Computed values

EuZn2Sb2(0001) slab (P-3m1)
functional: DFT (r2SCAN)
remark: on (0001), N next to Sb and Zn, H to Zn
r²SCAN co-adsorption energy of adjacent NH3 fragments: 1.32 eV

Cs3PaSn2S6 (C2/m)
functional: r2SCAN+rVV10
n(Cs 5p) per atom summed over filled states: 6.0
occupied Cs 5p band center relative to the valence band maximum: -8.93 eV
n(Pa 6d) per atom summed over filled states: 2.8
n(Pa 5f) per atom summed over filled states: 1.6
occupied Pa 5f band center relative to the valence band maximum: -1.64 eV
n(Sn 5s) per atom summed over filled states: 1.9

Ag3Ga3SiSe8 (P-4)
functional: hybrid DFT (HSE06)
optical permittivity ε_opt: 6.57
refraction index: 2.56
optical anisotropy Δn: 0.037
sub-bandgap reflectance: 0.192
electronic polarizability volume: 57.5 Å³ per formula unit

K2Zn(H2P2O7)2·2H2O (P-1), electrons in the conduction band
functional: r2SCAN with spin–orbit coupling
absolute Seebeck coefficient S(T = 600 K) at doping level N = 1e+18 cm⁻³: -499 μV K⁻¹
absolute Seebeck coefficient S(T = 600 K) at doping level N = 1e+19 cm⁻³: -303 μV K⁻¹
absolute Seebeck coefficient S(T = 600 K) at doping level N = 1e+20 cm⁻³: -127 μV K⁻¹

quartz (SiO2) (P3221), N-S pair (N_O–S_O)
functional: hybrid DFT (HSE06)
binding energy of the complex (Fermi level in the middle of the gap, > 0 is attractive): 0.22 eV
binding energy of the complex (Fermi level at the conduction band minimum, > 0 is attractive): 0.22 eV
binding energy of the complex (neutral defects, > 0 is attractive): 0.20 eV

Tl2MgSnO6 (R3)
functional: DFT (r2SCAN)
hole effective mass m_h* in the (001) plane: 2.7 m_0
effective hole mass along the crystallographic c axis: 5.0 m_0

Cu/ZnTe(001) stack
functional: r2SCAN with HSE06 band edges
remark: this method failed a lab check: a barrier's change between two contacts on one III–V crystal; this method failed a lab check: a barrier's change between two nitrides or other such compounds on Si or Ge
n-type Schottky barrier height: 1.02 eV
p-type Schottky barrier height: 0.93 eV

In3AsSb2 (P-4m2)
functional: DFT (r2SCAN)
lowest q = 0 optical phonon frequency ν_opt (minus sign if imaginary): 33.20 1/cm
κ_l,avg (300 K): 10.55 W/mK
κ_ph(300 K) perpendicular to the c axis: 11.43 W/mK
c-axis κ_lat at 300 K: 8.801 W/mK
average κ_L at 300 K (isotopically pure): 10.59 W/mK

Y2OS2 (P21/c), N dopant on a S site, site 4e at 0.42 0.22 0.47, in the growth that favours it most
functional: r2SCAN with HSE06 band edges
E_form (E_F at midgap): 1.87 eV

BaPtGaSnGe (Aem2)
functional: TM
remark: doubtful: it includes the strain energy of another functional's geometry
ΔE_f: -0.7 eV per atom

Cu0.125Ag0.875GaSe2 (I-42d), random alloy
functional: hybrid DFT (HSE06)
computed electronic band gap E_g with SOC included: 1.33 eV
computed bowing parameter b of the energy gap: 0.35 eV

HfPd4Pt4 (I4/mmm)
functional: DFT (r2SCAN)
average Hf Bader charge: 1.98 e
average Pd Bader charge: -0.06 e
average Pt Bader charge: -0.44 e

InGaP2(100) [zincblende (110)] on ZnSe(110)
functional: r2SCAN+rVV10 with HSE06 band edges
remark: not checked against measurements
valence-band offset (film minus the substrate): 0.59 eV
conduction-band offset (film minus the substrate): 0.02 eV

brannerite-type CoV2O6(20-1) slab, O termination above V
functional: r2SCAN+U
magnetization integrated within the sphere around each topmost Co atom: 2.52 μ_B

HfZrCo (Fmmm)
functional: DFT (r2SCAN)
Zr quadrupolar coupling constant C_Q (absolute value): 39.9 MHz
highest pure quadrupole resonance frequency of zirconium: 10.8 MHz
main component V_zz of the EFG tensor at Co: -2.22 ×10²¹ V/m²
Co quadrupolar asymmetry parameter η_Q: 0.24
Co quadrupolar coupling constant C_Q (absolute value): 22.5 MHz
highest pure quadrupole resonance frequency of cobalt: 4.80 MHz

a-Si–Te–Se (36 at.% Si, 9 at.% Te and 55 at.% Se)
functional: r2SCAN with HSE06's shift
remark: a learned potential made the glass; this method failed a lab check: Tauc gap, between like materials
computed E_Tauc: 2.298 eV

Sc2SiBSe (P-6m2)
functional: DFT (PBEsol)
resistivity of a square wire of width 8 nm at 300 K: 20.8 μΩ·cm

Mg2CdZnO4 (P-4m2), +0.5% uniaxial strain along [001]
functional: DFT (r2SCAN)
lowest q = 0 optical phonon frequency ν_opt (minus sign if imaginary): 78.36 1/cm
mean electronic dielectric constant ε_∞: 3.696
directionally averaged long-wavelength refractive index: 1.922

Y2NBr2Cl (C2/m), at 300 K
functional: r2SCAN+rVV10
a-axis lattice thermal conductivity: 1.4 W/mK
lattice thermal conductivity κ_l in the b direction: 6.9 W/mK
κ_L along c: 2.2 W/mK

TiZrGe (Ima2)
functional: MACE-MPA-0 (machine-learned potential)
ΔE_f: -0.6 eV per atom

CsTlHgTe2 (P2/c)
functional: r2SCAN+rVV10
nearest-neighbour Hg–Te distance: 2.68 Å
nearest-neighbour Tl–Te distance: 3.18 Å
nearest-neighbour Cs–Te distance: 3.80 Å

Tl3PrTm2Se6 (C2/m)
functional: r2SCAN+rVV10
n-type DOS effective mass: 3.6 m_0
effective density of states in the conduction band at 300 K: 1.7e+20 per cm³
splitting between the lowest and second-lowest conduction bands: 0.03 eV
effective hole mass: 0.28 m_0
hole DOS mass m_dh: 0.31 m_0
valence band effective density of states N_v at 300 K: 4.2e+18 per cm³

Ge covered by Al0.7Ti0.3O1.65
functional: DFT (r2SCAN)
remark: a learned potential made the glass; this method failed its lab check
mass density of the insulator: 3.057 g/cm³
high-frequency dielectric constant of the insulator: 3.242

SrSnSiO5 (C2/c), electrons in the conduction band
functional: r2SCAN with spin–orbit coupling
absolute Seebeck coefficient S(T = 600 K) at doping level N = 1e+18 cm⁻³: -477 μV K⁻¹
absolute Seebeck coefficient S(T = 600 K) at doping level N = 1e+19 cm⁻³: -282 μV K⁻¹
absolute Seebeck coefficient S(T = 600 K) at doping level N = 1e+20 cm⁻³: -113 μV K⁻¹